Simulation summary

r2SCAN gives Be2Ag2KF7 (R32) an energy above the hull (EAH) of 56 meV/atom, a cohesion energy of 4.32 eV/atom and a volumetric mass density of 3.99 g/cm3. r2SCAN gives TlS2AtO8 (C2/m) a mean Bader charge on thallium atoms of 0.90 e, a mean Bader charge on sulfur atoms of 4.01 e, a mean Bader charge on astatine atoms of 1.86 e and a mean Bader charge on oxygen atoms of -1.35 e. r2SCAN gives a random mixed crystal of Fe(Sn1−xZrx)2 (x = 0.25) (I4/mcm) an atomic volume of 19.1 A^3/atom. HSE06 predicts that the (F_{i} + Al_{Zr}) complex in monoclinic ZrO2 (remark: Al_Zr–F_i(0) can rearrange into a lower defect; Al_Zr–F_i can rearrange into a lower defect; the host may rearrange around F_i(0); F_i can rearrange into a lower defect) has a pair binding energy ((Al_{Zr}-F_{i})^{0} from Al_{Zr}^{0} + F_{i}^{0}, energy released on pairing) of 2.02 eV.